r2SCAN run on LaPdO4 (#2) finished: volume of the unit cell (6 atoms) = 83.88 Å³